DFT-r2SCAN run on MoFe2Pt9 (P4/mmm) finished: states at Fermi level with spin-orbit coupling = 0.69 per eV per atom
DFT-r2SCAN run on C14 MgCo2 (P63/mmc), (0001) facet, Mg-terminated, with 3 Co beneath finished: work function = 3.19 eV
DFT (LDA) run on HfAuAl (F-43m), biaxially strained by -0.5% in the (001) plane finished: energy relative to the unstrained cell = 0.652 meV/atom, mean in-plane stress, positive in tension = -1.054 GPa
r2SCAN+rVV10 run on Na2S5(011)/InNbO4(110) interface finished: work of separation = 0.456 J/m², shortest distance across = 2.34 Å, interface dipole = -0.858 eV